* monoclinic RbCd₃Cl₇ [C2/m, No. 12]: r2SCAN+rVV10 mean Bader basin volume (Rb) 26.9 Å³, mean Bader basin volume (Cd) 16.6 Å³, mean Bader basin volume (Cl) 28.1 Å³
* trigonal NaTlOsF₆ [P312, No. 149]: r2SCAN mean Bader basin volume (Na) 8.4 Å³, mean Bader basin volume (Tl) 32.4 Å³, mean Bader basin volume (Os) 12.3 Å³, mean Bader basin volume (F) 16.8 Å³